Simulation summary

Crystal; Symmetry; Theory; Result
MgGaAlTe2Se2; P1; r²SCAN+rVV10; "pressure coefficient of the band gap dE_g/dP -48.2 meV/GPa; calculated bandgap volume deformation potential α_V 1.68 eV; modulus of hydrostatic compression 34.9 GPa"
SrV2O6; P-31m; r²SCAN; "pressure coefficient of the band gap dE_g/dP -3.4 meV/GPa; calculated bandgap volume deformation potential α_V 0.34 eV; calculated volume deformation potential of the minimum direct band gap -0.01 eV; modulus of hydrostatic compression 99.1 GPa"
ZrSnS3; P2_1/m; r²SCAN+rVV10; "pressure coefficient of the band gap dE_g/dP -130 meV/GPa; calculated bandgap volume deformation potential α_V 3.83 eV; calculated volume deformation potential of the minimum direct band gap 2.95 eV; modulus of hydrostatic compression 29.5 GPa"
LaCuOSe; P4/nmm; r²SCAN; "pressure coefficient of the band gap dE_g/dP -9.5 meV/GPa; calculated bandgap volume deformation potential α_V 0.76 eV; calculated volume deformation potential of the minimum direct band gap 0.76 eV; modulus of hydrostatic compression 80.5 GPa"
GdZnSbO; P4/nmm; r²SCAN; "pressure coefficient of the band gap dE_g/dP 8.0 meV/GPa; calculated bandgap volume deformation potential α_V -0.56 eV; calculated volume deformation potential of the minimum direct band gap -0.35 eV; log-log slope of magnetic moment versus volume 0.01; modulus of hydrostatic compression 70.3 GPa"
MgSbAsO6; P-31c; r²SCAN; "pressure coefficient of the band gap dE_g/dP 39.9 meV/GPa; calculated bandgap volume deformation potential α_V -5.09 eV; calculated volume deformation potential of the minimum direct band gap -4.95 eV; modulus of hydrostatic compression 127 GPa"
SnNb(PO4)2; C2/m; r²SCAN; "pressure coefficient of the band gap dE_g/dP -29.8 meV/GPa; calculated bandgap volume deformation potential α_V 1.74 eV; calculated volume deformation potential of the minimum direct band gap 1.30 eV; log-log slope of magnetic moment versus volume 0.10; modulus of hydrostatic compression 58.5 GPa"
C2H2N8O3Pb; C2/c; r²SCAN+rVV10; "pressure coefficient of the band gap dE_g/dP -23.8 meV/GPa; calculated bandgap volume deformation potential α_V 1.06 eV; calculated volume deformation potential of the minimum direct band gap 0.72 eV; modulus of hydrostatic compression 44.6 GPa"
Ag2ZnO2; P4_32_12; r²SCAN; "pressure coefficient of the band gap dE_g/dP 16.2 meV/GPa; calculated bandgap volume deformation potential α_V -1.65 eV; calculated volume deformation potential of the minimum direct band gap -1.65 eV; modulus of hydrostatic compression 102 GPa"
Sr2LaSbO6; R-3; r²SCAN; "pressure coefficient of the band gap dE_g/dP 61.1 meV/GPa; calculated bandgap volume deformation potential α_V -7.63 eV; calculated volume deformation potential of the minimum direct band gap -8.54 eV; modulus of hydrostatic compression 125 GPa"
BaCr10S16; P-1; r²SCAN; "pressure coefficient of the band gap dE_g/dP -33.1 meV/GPa; calculated bandgap volume deformation potential α_V 1.98 eV; log-log slope of magnetic moment versus volume 0.32; modulus of hydrostatic compression 59.8 GPa"
C15H17ClN2O; P-1; r²SCAN+rVV10; "pressure coefficient of the band gap dE_g/dP -61.2 meV/GPa; calculated bandgap volume deformation potential α_V 0.85 eV; calculated volume deformation potential of the minimum direct band gap 0.70 eV; modulus of hydrostatic compression 13.9 GPa"
Zn3Sn2O7; Cmc2_1; r²SCAN; "pressure coefficient of the band gap dE_g/dP 36.7 meV/GPa; calculated bandgap volume deformation potential α_V -6.74 eV; calculated volume deformation potential of the minimum direct band gap -6.74 eV; modulus of hydrostatic compression 184 GPa"
BaAl2S4; Cccm; r²SCAN+rVV10; "pressure coefficient of the band gap dE_g/dP -30.1 meV/GPa; calculated bandgap volume deformation potential α_V 1.13 eV; calculated volume deformation potential of the minimum direct band gap 1.13 eV; modulus of hydrostatic compression 37.5 GPa"
C6H8Cl2CuN4; P-1; r²SCAN+rVV10; "pressure coefficient of the band gap dE_g/dP -130 meV/GPa; calculated bandgap volume deformation potential α_V 2.28 eV; calculated volume deformation potential of the minimum direct band gap 1.79 eV; log-log slope of magnetic moment versus volume 0.11; modulus of hydrostatic compression 17.5 GPa"
ZnMoN2; P6_3/mmc; r²SCAN; "pressure coefficient of the band gap dE_g/dP 11.5 meV/GPa; calculated bandgap volume deformation potential α_V -3.16 eV; calculated volume deformation potential of the minimum direct band gap -3.24 eV; modulus of hydrostatic compression 275 GPa"
RbClO2; Cmcm; r²SCAN; "pressure coefficient of the band gap dE_g/dP -70.2 meV/GPa; calculated bandgap volume deformation potential α_V 1.35 eV; calculated volume deformation potential of the minimum direct band gap -0.02 eV; modulus of hydrostatic compression 19.2 GPa"
SrCl2·2H2O; C2/c; r²SCAN+rVV10; "pressure coefficient of the band gap dE_g/dP 151 meV/GPa; calculated bandgap volume deformation potential α_V -4.82 eV; calculated volume deformation potential of the minimum direct band gap -4.82 eV; modulus of hydrostatic compression 32.0 GPa"
Al3CrO6; Pc; r²SCAN+U; "pressure coefficient of the band gap dE_g/dP 11.7 meV/GPa; calculated bandgap volume deformation potential α_V -2.92 eV; calculated volume deformation potential of the minimum direct band gap -2.96 eV; log-log slope of magnetic moment versus volume 0.14; modulus of hydrostatic compression 250 GPa"
OsO4; I-42m; r²SCAN+rVV10; "pressure coefficient of the band gap dE_g/dP -90.6 meV/GPa; calculated bandgap volume deformation potential α_V 1.44 eV; calculated volume deformation potential of the minimum direct band gap 1.62 eV; modulus of hydrostatic compression 15.9 GPa"
InAlP2; I-42d; r²SCAN; "pressure coefficient of the band gap dE_g/dP -19.0 meV/GPa; calculated bandgap volume deformation potential α_V 1.50 eV; calculated volume deformation potential of the minimum direct band gap 1.50 eV; modulus of hydrostatic compression 79.3 GPa"
Ba3TeO6; P2_1/c; r²SCAN; "pressure coefficient of the band gap dE_g/dP 42.4 meV/GPa; calculated bandgap volume deformation potential α_V -4.21 eV; calculated volume deformation potential of the minimum direct band gap -5.53 eV; modulus of hydrostatic compression 99.4 GPa"
BiAlCrO6; P4_2nm; r²SCAN; "pressure coefficient of the band gap dE_g/dP 3.0 meV/GPa; calculated bandgap volume deformation potential α_V -0.62 eV; calculated volume deformation potential of the minimum direct band gap -0.98 eV; log-log slope of magnetic moment versus volume 0.41; modulus of hydrostatic compression 208 GPa"
CsP7; Pbcm; r²SCAN+rVV10; "pressure coefficient of the band gap dE_g/dP -110 meV/GPa; calculated bandgap volume deformation potential α_V 1.88 eV; calculated volume deformation potential of the minimum direct band gap 1.78 eV; modulus of hydrostatic compression 17.1 GPa"
La2GeWO8; I-4; r²SCAN; "pressure coefficient of the band gap dE_g/dP 17.5 meV/GPa; calculated bandgap volume deformation potential α_V -2.29 eV; calculated volume deformation potential of the minimum direct band gap -3.46 eV; modulus of hydrostatic compression 131 GPa"
gillardite (Cu3Ni(OH)6Cl2); -; r²SCAN+U; "pressure coefficient of the band gap dE_g/dP 8.8 meV/GPa; calculated bandgap volume deformation potential α_V -0.67 eV; calculated volume deformation potential of the minimum direct band gap -0.67 eV; log-log slope of magnetic moment versus volume 0.00; modulus of hydrostatic compression 76.3 GPa"
Cs2RbMnO4; Imm2; r²SCAN+U; "pressure coefficient of the band gap dE_g/dP 8.1 meV/GPa; calculated bandgap volume deformation potential α_V -0.20 eV; calculated volume deformation potential of the minimum direct band gap -0.05 eV; log-log slope of magnetic moment versus volume 0.07; modulus of hydrostatic compression 24.7 GPa"
BiAuSeS; R3m; r²SCAN+rVV10; "pressure coefficient of the band gap dE_g/dP 109 meV/GPa; calculated bandgap volume deformation potential α_V -4.29 eV; calculated volume deformation potential of the minimum direct band gap -3.56 eV; modulus of hydrostatic compression 39.5 GPa"
CuScSnSe2S; Cmcm; r²SCAN; "pressure coefficient of the band gap dE_g/dP -41.5 meV/GPa; calculated bandgap volume deformation potential α_V 2.69 eV; calculated volume deformation potential of the minimum direct band gap 2.50 eV; modulus of hydrostatic compression 64.7 GPa"
(H3O)HSO4; P21/c; r²SCAN+rVV10; "pressure coefficient of the band gap dE_g/dP 100 meV/GPa; calculated bandgap volume deformation potential α_V -2.05 eV; calculated volume deformation potential of the minimum direct band gap -2.05 eV; modulus of hydrostatic compression 20.5 GPa"
Mg2NbNi3Sb3; Cc; r²SCAN; "pressure coefficient of the band gap dE_g/dP 0.4 meV/GPa; calculated bandgap volume deformation potential α_V -0.04 eV; calculated volume deformation potential of the minimum direct band gap -0.04 eV; modulus of hydrostatic compression 111 GPa"
BiMo2O7(O3); P2_1/m; r²SCAN+rVV10; "pressure coefficient of the band gap dE_g/dP -5.9 meV/GPa; calculated bandgap volume deformation potential α_V 0.23 eV; log-log slope of magnetic moment versus volume -0.01; modulus of hydrostatic compression 38.6 GPa"